Calculated properties

Calculations on Na2OsTaO6 (P2_1/c, #14) with r2SCAN yield a ρ_calc of 7.55 g/cc, a decomposition energy ΔE_d (compound minus competing phases) of 0 meV/atom and an E_coh of 5.70 eV/atom.

With r²SCAN+rVV10, we obtain for Tb7MnI12 (R-3, #148) a ρ_calc of 6.05 g/cc.